[DFT-r2SCAN] Bi3FeO7 in Imma: unit cell volume (Z = 4) = 605.4 Å³
[DFT-r2SCAN] ScAg4 in I4/m: cell volume V (10 atoms) = 177.5 Å³, volume per atom = 17.75 Å³